Simulation summary

[phonons at Γ and the response to a field (r2SCAN)] Pd3SnO8 in P21/c, temperature: 900, bands: hse06, carriers: electrons, doping: 19: static relative permittivity supplied to AMSET = 18.4, effective POP energy = 47 meV
[r2SCAN+rVV10] Pt (110)/VFeSb (110) interface: shortest interfacial contact distance = 2.47 Å, interface dipole potential step ΔV = 1.09 eV
[r2SCAN+U] LiSrFeF6 in #14: E_hull = 0.0 meV atom⁻¹, crystal density = 3.73 g/cm³
[r2SCAN] BaGeSi in #47: unscreened plasma energy of the conduction electrons = 3.47 eV, smallest principal value of unscreened ħω_p = 2.55 eV, lowest plasmon energy = 11.57 eV, percentage of solar radiation absorbed by an opaque slab = 58 %, T_vis of a 10 nm film = 37 %, energy width ΔE of the hyperbolic window = 0.00 eV
[PBEsol] monoclinic silver carbonate, -0.75% [100] uniaxial strain (remark: doubtful): hole eff. mass (directional harmonic avg.) = 1.062 m₀
[r2SCAN] Al(IO3)3 in P63, at 300 K: κL along a in a single 100 nm grain = 1.7 W/(m K), intragranular κ_lat along the b axis (grain size 100 nm) = 1.7 W/(m K), κL along c in a single 100 nm grain = 1.6 W/(m K)
[r2SCAN] Fe7Ni in #229: NN Fe–Fe separation = 2.47 Å, nearest-neighbour bond length d(Fe–Ni) = 2.47 Å
[Eliashberg theory (on r2SCAN's linear response, with PBEsol's spin-orbit correction)] La5SbTe4 in #87, spin-orbit: if heavy: Tc (iso. Eliashberg, r2SCAN, incl. any SOC correction) = 0.0 K, Tc (anisotropic Eliashberg, r2SCAN, any SOC correction included) = 0.0 K, electron-phonon coupling parameter λel-ph = 0.35, α²F-weighted log-average phonon energy from r2SCAN, including any correction for SOC = 10.1 meV, Sommerfeld constant from r2SCAN with any spin-orbit coupling correction included = 19.80 mJ/(mol K²), λ⟨ω²⟩ (r2SCAN, with any SOC correction) = 45 meV²